compound & space group & theory & result \\
\hline
Hf$_4$In$_5$Ga$_2$ intermetallic & P2/m & DFT (r2SCAN) & field gradient Vzz (Ga) 2.75 ×10²¹ V/m²; field gradient's asymmetry (Ga) 0.62; quadrupole coupling size (Ga) 11.4 MHz; highest NQR line (Ga) 6.05 MHz \\
AgB$_2$S$_4$O$_{16}$ & P$\bar{1}$ & DFT (r2SCAN) & field gradient Vzz (Ag) -14.3 ×10²¹ V/m²; field gradient's asymmetry (Ag) 0.28; field gradient Vzz (B) 0.23 ×10²¹ V/m²; field gradient's asymmetry (B) 0.75; quadrupole coupling size (B) 0.223 MHz; highest NQR line (B) 0.121 MHz \\